Calculated properties

Crystal  Symmetry  Method  Result
YLuCl2Br4  C2  rev-vdW-DF2  unit cell volume 519.7 Å³; number of formula units Z 2
CuPt-ordered In2AsSb  R3m  MACE-MPA-0 (machine-learned potential)  unit cell volume (hexagonal axes) 395.4 Å³; number of formula units Z 3
MnGeCl4  C2/m  LDA  unit cell volume (Z = 2) 264.2 Å³
HfNi4Sn  F-43m  PET-OMAD-S (machine-learned potential)  unit cell volume (Z = 4) 316.8 Å³
CuOsSc2  P4/mmm  PET-OMat-S (machine-learned potential)  unit cell volume 68.49 Å³; number of atoms in the cell 4
In4CdSb4Se  R3m  r²SCAN+rVV10  unit cell volume (hexagonal axes) 1006 Å³; number of formula units Z 3
LaTlNaCl5  C2/c  r²SCAN+rVV10  unit cell volume 1016 Å³; number of atoms in the cell 32; volume per atom 31.74 Å³
In2PAs  P3m1  GFN1-xTB (tight binding)  unit cell volume 109.0 Å³; number of formula units Z 1
MgAg2La  Fm-3m  PBE  unit cell volume 383.4 Å³; number of formula units Z 4; volume per atom 23.96 Å³
CoO  C2/m  r²SCAN+U+rVV10  unit cell volume 89.92 Å³; number of formula units Z 4
YZrZnCd  I4/mmm  vdW-DF  unit cell volume (Z = 4) 368.1 Å³
AlZr  P4/mmm  vdW-DF-C09  unit cell volume (2 atoms) 38.00 Å³; volume per atom 19.00 Å³